Calculated properties

Na3Li2Mn6P6 (Cmm2)
functional: PBE
PBE magnetic polarization μ_0M: 0.00 T